DFT results

triclinic Sr3Ga3N5 in P-1
functional: DFT-r2SCAN
magnetic moment: 0.00 μB per atom

orthorhombic MoRhIr2 in Ama2
functional: DFT-r2SCAN
smallest iridium–iridium separation d_min: 2.69 Å
smallest rhodium–rhodium separation d_min: 2.69 Å
nearest-neighbour Mo–Ir distance: 2.70 Å
nearest-neighbour Mo–Rh distance: 2.70 Å